{"formula": "SrCaCuAu", "sg": "Amm2", "xc": "r²SCAN", "field gradient Vzz (Sr) [×10²¹ V/m²]": -1.98, "field gradient's asymmetry (Sr)": 0.95, "quadrupole coupling size (Sr) [MHz]": 14.6, "highest NQR line (Sr) [MHz]": 2.24, "field gradient Vzz (Ca) [×10²¹ V/m²]": -0.90, "field gradient's asymmetry (Ca)": 0.23}
{"formula": "LiCeBiS4", "sg": "Imma", "xc": "r2SCAN+rVV10", "field gradient Vzz (Li) [×10²¹ V/m²]": -0.01, "field gradient's asymmetry (Li)": 0.83, "quadrupole coupling size (Li) [MHz]": 0.0098, "highest NQR line (Li) [MHz]": 0.0054, "field gradient Vzz (Ce) [×10²¹ V/m²]": 5.73, "field gradient's asymmetry (Ce)": 0.31}
{"formula": "Zn4Y2LaSi4", "sg": "No. 71", "xc": "r²SCAN", "field gradient Vzz (La) [×10²¹ V/m²]": 1.76, "field gradient's asymmetry (La)": 0.73, "quadrupole coupling size (La) [MHz]": 8.79, "highest NQR line (La) [MHz]": 1.78, "field gradient Vzz (Y) [×10²¹ V/m²]": -2.29, "field gradient's asymmetry (Y)": 0.32}
{"formula": "FrLaSe2O6", "sg": "No. 15", "xc": "r²SCAN", "field gradient Vzz (Fr) [×10²¹ V/m²]": -19.7, "field gradient's asymmetry (Fr)": 0.35, "field gradient Vzz (La) [×10²¹ V/m²]": -10.2, "field gradient's asymmetry (La)": 0.63, "quadrupole coupling size (La) [MHz]": 50.9, "highest NQR line (La) [MHz]": 10.5}